Computed values

## InTl<sub>2</sub>LiF<sub>6</sub> in Fm-3m, No. 225
r2SCAN results
magnetic moment: 0.00 μB per formula unit

## Th<sub>2</sub>BC in Cmcm, No. 63
r2SCAN results
magnetic moment: 0.00 μB per formula unit

## PaCe<sub>2</sub>Ca<sub>3</sub>N<sub>6</sub> in C2/m, No. 12
r2SCAN results
magnetic moment: 1.00 μB per formula unit

## zinc tin nitride in P3m1, No. 156
r2SCAN+rVV10 results
magnetic moment: 0.00 μB per formula unit